DFT results

r²SCAN gives the (21-1) face of ScTi(BO3)2 (P2_1/c, no. 14) a surface energy σ of 0.95 J/m^2.
r²SCAN predicts that the (001) face of SrCaAl2Si2N6 (P1, no. 1) has a surface energy σ of 1.52 J/m^2.
GGA-PBEsol gives the (10-11) surface of Ir3Co2 (R-3m) (6.9 Å film) a surface energy σ of 3.07 J/m^2.
r²SCAN+rVV10 gives the (010) surface of Ba2SrAs4 (Fdd2) (ending in BaAs over SrAs2) a surface energy σ of 0.58 J/m^2.
r²SCAN predicts that the (110) face of HfOs (Pm-3m, no. 221) has a surface energy σ of 2.84 J/m^2.
r²SCAN predicts that the (10-11) face of LaHTe (P-6m2, no. 187) (remark: may be polar) has a surface energy σ of 0.75 J/m^2.
WC gives the (110) face of InSn2Te4 (I-42d, no. 122) (3.7 Å thick layer) (remark: doubtful: it includes the strain energy of another functional's geometry) a surface energy σ of 0.36 J/m^2.
GGA-PBEsol gives the (110) face of La4Pd2Sn5 (C2/m, no. 12) (4.3 Å thick layer) a surface energy σ of 1.14 J/m^2.
r²SCAN predicts that the (010) face of Mg2Au3Al (Cmmm, no. 65) (outermost layer Mg, subsurface Au) has a surface energy σ of 0.83 J/m^2.
r²SCAN gives the (10-10) surface of Ba3YIr2O9 (P63/mmc) (ending in 2 Ba (out of Ba2Ir2) over 2 O, 2 O, 2 Ir (out of Ba2Ir2) and 4 O) a surface energy σ of 1.34 J/m^2.
r²SCAN gives the (010) face of MgHgS2 (Cm, no. 8) (8.2 Å thick layer) a surface energy σ of 0.44 J/m^2.
r²SCAN gives the (001) surface of Sc3Si (P42/n) (ending in Sc (out of ScSi) over Si (out of ScSi) and 2 Sc) a surface energy σ of 1.39 J/m^2.
r²SCAN predicts that the (001) face of Li2HgSnTe4 (I-42m, no. 121) has a surface energy σ of 0.29 J/m^2.
r²SCAN predicts that the (100) surface of RbNbSBr4 (C2) has a surface energy σ of 0.04 J/m^2.
r²SCAN+U predicts that the (11-1) face of ZrVO4 (P2/c, no. 13) (outermost layer O, subsurface 2 O) has a surface energy σ of 1.02 J/m^2.
vdW-DF-cx gives the (001) face of TiTaSe (P4/nmm, no. 129) a surface energy σ of 0.27 J/m^2.
r²SCAN gives the (111) face of Nb6SbTe (Pm-3, no. 200) (outermost layer half a layer of Sb, subsurface 3 Nb) a surface energy σ of 2.08 J/m^2.
r²SCAN gives the (101) face of Ra3Bi2O6 (I4/mmm, no. 139) a surface energy σ of 0.31 J/m^2.
GGA-PBEsol gives the (203) face of CoBe3O (P-4m2, no. 115) (treated as non-magnetic) (remark: perhaps lowered by a distortion) a surface energy σ of 2.51 J/m^2.
r²SCAN+SOC gives the (11-20) surface of Hf2CBi (P63/mmc) (6.8 Å film) (remark: doubtful: it includes the strain energy of another functional's geometry) a surface energy σ of 1.61 J/m^2.
GGA-PBEsol gives the (001) face of ZrPdIn2 (Cmcm, no. 63) (3.5 Å thick layer) a surface energy σ of 1.61 J/m^2.
r²SCAN+rVV10 predicts that the (100) face of Zr2RhCu (P2_1/m, no. 11) has a surface energy σ of 1.84 J/m^2.
r²SCAN+rVV10 gives the (51-2) face of AgCdInS3 (Cm, no. 8) a surface energy σ of 0.57 J/m^2.
r²SCAN gives the (20-23) face of EuIn2 (P6_3/mmc, no. 194) a surface energy σ of 0.85 J/m^2.
r²SCAN+rVV10 predicts that the (114) face of Hf2Pt3 (I4/mmm, no. 139) has a surface energy σ of 2.25 J/m^2.
r²SCAN gives the (110) face of Zr3P (P4_2/n, no. 86) (outermost layer 2 Zr, subsurface ZrP) a surface energy σ of 1.82 J/m^2.
HSE predicts that the (100) face of Cd2HgTe3 (Imm2, no. 44) (9.2 Å thick layer) has a surface energy σ of 0.19 J/m^2.
r²SCAN+U gives the (01-12) face of TiVO3 (R3c, no. 161) (remark: may be polar) a surface energy σ of 1.45 J/m^2.
r²SCAN gives the (11-20) face of Ba3Rh(CN)3 (P6_3/m, no. 176) (outermost layer N (out of BaN), subsurface Ba, CN, Ba (out of BaN) and BaCN) a surface energy σ of 0.53 J/m^2.
r²SCAN gives the (150) face of LaNiSi2 (Cmcm, no. 63) (treated as non-magnetic) a surface energy σ of 1.35 J/m^2.
r²SCAN predicts that the (010) surface of HgIn14Ge6S28 (P-1) has a surface energy σ of 0.32 J/m^2.
BEEF-vdW predicts that the (010) face of Ba3LaO4 (C2/m, no. 12) (5.7 Å thick layer) (remark: doubtful: it includes the strain energy of another functional's geometry) has a surface energy σ of 0.76 J/m^2.